Calculated properties

According to r2SCAN meta-GGA, RhPdZnIn [F-43m] has a CIELAB lightness L* of 77, a CIELAB red-green coordinate a* of 2, a CIELAB b* (+ yellow, − blue) of 11 and a CIELAB chroma of 11. According to DFT (PBEsol), Cu2InGaSe4 [I-4] has a volume of 22.8 Å3/atom. At the HSE06+D3 level, Cr2GeC MAX phase shows an incompressibility of 137 GPa. In the lab, Cr2GeC (P63/mmc) shows a bulk modulus of 169 GPa (anvil cell compression). At the r²SCAN+rVV10 level, Na4ZnBr6 [No. 9] shows an electric field gradient (EFG) V_zz at zinc nuclei of -2.03 ×10²¹ V/m², a zinc electric field gradient (EFG) asymmetry parameter of 0.95, a magnitude of e²qQ/h at the Zn site of 6.00 MHz and a highest-frequency Zn NQR line of 1.60 MHz. At the r2SCAN meta-GGA level, neutral Sr_i in Sr2PdCu4Sb3 [No. 115] (30-atom cell, from the pure elements) shows a defect formation enthalpy ΔH_f of 3.12 eV. At the r2SCAN meta-GGA level, PdInTeO6 [No. 102] shows a mean Bader charge on palladium atoms of 1.38 e, a mean Bader charge on indium atoms of 2.06 e, a mean Bader charge on tellurium atoms of 3.38 e and a mean Bader charge on oxygen atoms of -1.14 e. At the r²SCAN shifted to the HSE06 gap + spin-orbit coupling level, Bi2GeSe4 [No. 166] shows a n_⊥c (λ = 589 nm) of 5.01 and a refractive index at 589 nm for light polarized along c of 5.39. At the HSE06 hybrid DFT level, electrons in CsSmS2 [R-3m] shows a peak thermoelectric power factor per relaxation time at 300 K of 11 ×10¹⁰ W/(m K² s), a peak thermoelectric power factor per relaxation time at 600 K of 31 ×10¹⁰ W/(m K² s) and a peak thermoelectric power factor per relaxation time at 900 K of 54 ×10¹⁰ W/(m K² s). At the r²SCAN+rVV10 level, C14H12CaN2O10 [P-1] shows an electron effective mass along a of 5.5 m_e. At the EAM (force field) level, FeNi7 [No. 225] (remark: without LO-TO splitting) shows a highest optical phonon frequency at Γ of 319 cm-1. At the r²SCAN+rVV10 level, C14H9CuN6S [No. 2] shows a hole effective mass at 4° from the a axis of 1.7 m_e and a hole effective mass m_h* at 7° from the b* axis of 12 m_e. At the r²SCAN+rVV10 level, Tl2SeBr2Cl4 [No. 87] shows a per-atom electron population of the occupied Cl(3p) states of 5.3 and an occupied Cl 3p band centre relative to the VBM of -1.88 eV. According to r2SCAN meta-GGA, a nearest-neighbor O_C–P_Si pair in 3C-SiC has a (3+/2+) level relative to the valence band maximum of -0.05 eV and a (2+/1+) level relative to the valence band maximum of 0.70 eV. At the HSE06 hybrid DFT level, holes in DyPt3B [No. 99] shows a peak thermoelectric power factor per relaxation time at 300 K of 0.32 ×10¹⁰ W/(m K² s), a peak thermoelectric power factor per relaxation time at 600 K of 0.86 ×10¹⁰ W/(m K² s) and a peak thermoelectric power factor per relaxation time at 900 K of 1.7 ×10¹⁰ W/(m K² s). According to r²SCAN+rVV10, anti-bixbyite Mg3P2 (100) grown on tetragonal Cu2ZnGeS4 (001) has an interface separation energy of 0.76 J/m^2, a shortest nearest-neighbor distance across the interface of 2.21 Å and an interface dipole Δ of -0.15 eV. According to r2SCAN meta-GGA, Mn3Pd7 [No. 12] has a shear elastic modulus of 57 GPa and a Young's modulus of 153 GPa. According to HSE06 hybrid DFT, a (001) slab of Mg2Si5N8 [No. 9] (top layer Si, then N, from the bulk band edges) has an E_vac − E_CBM of 1.67 eV. According to HSE06 hybrid DFT, neutral V_O in 2H-YCuO2 [No. 194] (O-rich) has a defect formation enthalpy ΔH_f of 5.42 eV. According to r²SCAN shifted to the HSE06 gap, AgMgPdF6 [No. 15] has a calculated E_onset − E_g of 0.03 eV, an E_onset (direct absorption, α = 10/μm) of 1.93 eV, a linear absorption coefficient (direct transitions, 589 nm) of 22 per μm and a limiting efficiency of a 0.5-micrometre-thick solar cell based on the direct absorption spectrum of 27.3 %. According to r2SCAN meta-GGA, Sc6ZnP2 [No. 189] has a mean Bader atomic volume of scandium of 13.9 Å3, a mean Bader atomic volume of zinc of 32.3 Å3 and a mean Bader atomic volume of phosphorus of 30.6 Å3. At the HISS level, Zr2AgAuZn2 [No. 187] (at 2.5 GPa) shows a lowest zone-centre optic mode frequency (negative when imaginary) of 87.79 cm-1. At the HSE06 hybrid DFT level, Ta3VCo2 [No. 42] (+0.5% uniaxial strain along [001]) shows a density of states within about 0.2 eV of the Fermi energy of 0.570 states/eV per atom. At the r2SCAN meta-GGA level, NiAgAl [No. 63] (on the lattice of NiCuAl) (remark: without LO-TO splitting) shows a highest optical phonon frequency at Γ of 435 cm-1. According to r²SCAN+rVV10, LaCeI5 [No. 11] has a per-atom electron population of the occupied I(5p) states of 5.2 and an occupied I 5p band centre relative to the VBM of -3.77 eV. According to PBE0, ordered Na0.5Li0.5AuF4 [No. 12] (remark: doubtful: it includes the strain energy of another functional's geometry) has an energy relative to the composition-weighted average of LiAuF4 and NaAuF4 in their C2/m forms of 5.185 meV/atom. At the r2SCAN meta-GGA level, L12 Pt3Ag shows a lowest zone-centre optic mode frequency (negative when imaginary) of 119.7 cm-1. At the r2SCAN meta-GGA level, ZrCoZn [No. 63] shows an incompressibility of 132 GPa. According to WC, In2SnS [No. 122] has an enthalpy of formation of -0.21 eV/atom. At the r²SCAN+rVV10 shifted to the HSE06 gap level, C6H5Cl3KNO5Ru [P-1] shows a n (λ = 589 nm, E at 31° to a) of 1.76, a refractive index (589 nm, nearly ⊥ ab plane) of 1.86 and a refractive index at 589 nm for light polarized at 47° to b of 2.25. According to r2SCAN meta-GGA, Sr2Pt7AlAs3 [I-4m2] has a D_calc of 12.32 g/cm3, an energy relative to the most stable decomposition products of 27 meV/atom, a cohesion energy of 5.12 eV/atom and an electronic density of states at the Fermi level N(E_F) of 0.33 per eV per atom. According to r²SCAN+U shifted to the HSE06 gap, TiF3 [No. 65] has a refractive index extrapolated to infinite wavelength of 1.49, an ε_∞ of 2.22, a RI at 589 nm of 1.51, a long-wavelength birefringence of 0.007, a birefringence (λ = 589 nm) of 0.011 and an E_onset (direct absorption, α = 1/μm) of 3.02 eV. According to r2SCAN meta-GGA, AlB2-type MnB2 [P6/mmm] (+1.12% shear strain between [0001] and [11-20]) has a density of states within about 0.4 eV of the Fermi energy of 0.144 states/eV per atom, a highest Γ-point phonon frequency of the simulation cell of 904.6 cm-1, an E(ε) − E(0) of 0.391 meV/atom and a shear stress of 1.412 GPa.